[PBEsol+D3] trigonal GaAl2As3 in P3m1, neutral As vacancy (next to 3 Al and 1 Ga), supercell of 24 atoms (remark: doubtful: the moment doesn't fit the electron count, so bands are partly filled on this k-mesh): theoretical widest band gap in the vicinity of the Fermi level = 0.287 eV, theoretical highest occupied to lowest unoccupied eigenvalue gap = 0.000 eV
[r2SCAN+U+rVV10] cubic Cs2CdVBr6 in Fm-3m: theoretical minimum direct band gap = 1.81 eV
[r²SCAN] tetragonal Zr2Pd2In in P42/mnm: crystallographic density D_x = 8.80 g/cm3, cohesive energy = 5.12 eV per atom, electronic density of states at the Fermi level N(E_F) = 0.58 per eV per atom
[r²SCAN] rhombohedral TiW2C3 in R-3m: crystallographic density D_x = 12.32 g/cm3, cohesive energy = 7.62 eV per atom, electronic density of states at the Fermi level N(E_F) = 0.23 per eV per atom
[GGA-PBEsol] InGaTe2, 2D form: E_form = -0.28 eV per atom
[r2SCAN, for one domain at 0 K] orthorhombic SrSiF6 in Cmc21: absolute c-axis piezoelectric strain coefficient d_33 = 8.6 pC/N
[r²SCAN] tetragonal Sr2NiIrO6 in I4/m: volume per atom = 12.1 Å^3/atom
[r²SCAN] trigonal GdCmO3 in P-3m1: highest magnetic moment on any atom = 6.84 μB, magnetisation μ_0M = 0.00 T, energy by which FM order is favored over the best competing order = -17 meV per magnetic atom
[r²SCAN] SiSn in P-6m2, +0.75% biaxial strain in the (0001) plane: volume per atom = 27.5 Å^3/atom
[r²SCAN] hexagonal Hf3Ta2Ir3 in P63/mcm: energy above the convex hull of competing phases = 15 meV atom⁻¹, electronic density of states at the Fermi level N(E_F) = 0.83 per eV per atom
[VASP (PBEsol with hybrid band edges)] WSe2, doped with 10^17.1 cm⁻³ Ta, grown at 600 °C with anion share 0.3 and 10^−3.5 bar of hydrogen, annealed at 425 °C: log10 of the p-type carrier density in 1/cm³ = 16.66, dopant supersaturation = -1.11 eV
[vdW-DF-cx] rhombohedral In5Sn in R32: E_form = 0.00 eV per atom
[PET-OMat-S (machine-learned potential)] hcp Ag in P63/mmc: lowest zone-center optical phonon frequency (negative if imaginary) = 65.78 cm-1
[GGA-PBEsol] tetragonal HfTaCN in P4/mmm: volume per atom = 11.2 Å^3/atom
[PBEsol, from the optical spectrum] orthorhombic LiTi2O4 in Imm2, wavelength: 633, thickness: 200: intraband plasma frequency = 3.08 eV
[r2SCAN+U] monoclinic Mn3Fe2O2F8 in P21: maximum spin polarization of the current over all directions = 0.0 %, maximum altermagnetic spin splitting = 0.00 eV, avg. altermagnetic splitting ΔE_avg = 0.000 eV, energy by which the lowest altermagnetic ordering is favored over its best non-AM competitor = -4.3 meV per magnetic atom
[non-SCC DFTB+LJ (tight binding)] hexagonal BN in P-6m2 (remark: doubtful): directional harmonic mean hole mass ⟨1/m_h*⟩⁻¹ = 0.967 m₀
[r2SCAN+rVV10] Cu3TiTe4 in P-43m: volume per atom = 25.2 Å^3/atom
[r2SCAN+D4] CdZnCl4 in I-4: crystallographic density D_x = 3.29 g/cm3, energy above the convex hull of competing phases = 52 meV atom⁻¹
[r²SCAN] rhombohedral RbSrBi in R-3m: volume per atom = 48.4 Å^3/atom
[r²SCAN] Ti2MoSi6 in Fddd: E_form = -0.49 eV per atom
[r2SCAN+U] monoclinic NiMnVO5 in C2/c: E_form = -1.97 eV per atom
[PET-MAD-S 1.6 (machine-learned potential)] trigonal Pd2AuAgSn in P3m1: lowest zone-center optical phonon frequency (negative if imaginary) = 65.66 cm-1
[GW (G0W0 from r2SCAN)] LiBS2 in I-42d: theoretical energy gap = 4.03 eV